Simulation summary

Cu4 K3 Mo4 N8 Na1 (I-4m2); PBE; cell volume: 660.7 Å³; number of formula units Z: 2
Eu2 O12 S3 (C2); r2SCAN; cell volume: 618.5 Å³; number of formula units Z: 2
Cl8 Cs1 K3 Pd2 (Fmmm); PBEsol; cell volume: 1708 Å³; number of formula units Z: 4; volume per atom: 30.50 Å³
Au1 Hf1 Zr2 (P4/mmm); r2SCAN; cell volume (Z = 1): 85.05 Å³
NaF2 (Pnnm); HSE06; cell volume (6 atoms): 83.76 Å³
Al2 Ga1 In1 Se6 (Pm); PET-OMat-S (machine-learned potential); cell volume: 278.9 Å³; number of formula units Z: 1
Al4 Ni1 Si1 (P4/mmm); r2SCAN; cell volume: 97.44 Å³; number of formula units Z: 1
As2 Cd1 K4 (R-3m); BLYP+D3(BJ); cell volume (hexagonal axes): 756.2 Å³; number of atoms in the cell: 21